Ag2GaTlO4 (P-3m1, No. 164); PET-MAD-S 1.6 (machine-learned potential); shear modulus (VRH average) 25.50 GPa; Hill Young's modulus EH 71.49 GPa; elastic tensor component C11 154.1 GPa; elastic tensor component C12 84.21 GPa; elastic tensor component C13 84.19 GPa; elastic tensor component C33 341.6 GPa
Mn2GaSi (P4/mmm, No. 123); PET-OMat-S (machine-learned potential); shear modulus (VRH average) 46.90 GPa; Hill Young's modulus EH 127.1 GPa; elastic tensor component C11 313.4 GPa; elastic tensor component C12 96.30 GPa; elastic tensor component C13 100.2 GPa; elastic tensor component C33 161.4 GPa
Ag3Br5 (C2/m, No. 12); PET-OMat-S (machine-learned potential); shear modulus (VRH average) 5.73 GPa; Hill Young's modulus EH 14.60 GPa; max. Γ phonon freq. (computed cell) 203.5 1/cm; ν_VRH 0.274; longitudinal wave velocity of the polycrystalline aggregate 1.950 km s⁻¹; transverse wave speed cT in a polycrystalline solid 1.088 km s⁻¹